Calculated properties

SrWS4 [I41/a] was studied in MACE-MPA-0 (machine-learned potential), where its unit cell volume (24 atoms) equals 632.7 Å³ and its volume per atom equals 26.36 Å³.

Within DFT (PBEsol), MgRuO4 [P21/c] is found to have a unit cell volume of 126.4 Å³, a number of atoms in the cell of 12 and a volume per atom of 10.53 Å³.

Within MACE-MPA-0 (machine-learned potential), hexagonal TaAl2 [#181] is found to have a unit cell volume (9 atoms) of 149.2 Å³.

tetragonal RbBa2PtO4 [#139] was studied in r2SCAN meta-GGA, where its unit cell volume equals 293.0 Å³ and its number of atoms in the cell equals 16.

Within revPBE+D3, tetragonal Ba2TbNbO6 [#87] is found to have a unit cell volume (20 atoms) of 304.6 Å³.

antifluorite Na2Se [#225] was studied in MACE-MPA-0+D3(BJ) (machine-learned potential), where its unit cell volume equals 303.7 Å³ and its number of atoms in the cell equals 12.

monoclinic Ba5SrS3I6 [#8] was studied in HSE06+D3, where its unit cell volume (30 atoms) equals 1271 Å³.

Within DFT (PBEsol), tetragonal MoSn2O6 [#136] (remark: doubtful) is found to have a unit cell volume (Z = 2) of 215.4 Å³ and a volume per atom of 11.97 Å³.

tetragonal Eu2NiO4 [#139] was studied in r2SCAN+rVV10, where its unit cell volume (14 atoms) equals 169.8 Å³.

Within r2SCAN meta-GGA, triclinic TaIBr4 [#2] is found to have a unit cell volume of 432.6 Å³, a number of formula units Z of 2 and a volume per atom of 36.05 Å³.

hexagonal ZrZn2 [#194] was studied in r2SCAN+SOC, where its unit cell volume (6 atoms) equals 100.9 Å³.

orthorhombic LaPd2Ga [#62] was studied in r2SCAN meta-GGA, where its unit cell volume equals 317.6 Å³ and its number of formula units Z equals 4.

Within r2SCAN meta-GGA, monoclinic Gd2Cr2C3 [#12] is found to have a unit cell volume (Z = 2) of 192.8 Å³.

Within DFT (PBEsol), cubic W3CoGa2C [#227] is found to have a unit cell volume of 1406 Å³ and a number of atoms in the cell of 112.

trigonal Ta5Al2C4N4 [#164] was studied in r2SCAN meta-GGA, where its unit cell volume equals 163.2 Å³ and its number of atoms in the cell equals 15.

Within r2SCAN meta-GGA, monoclinic Y2Zr3Ni2 [#12] is found to have a unit cell volume of 305.1 Å³ and a number of atoms in the cell of 14.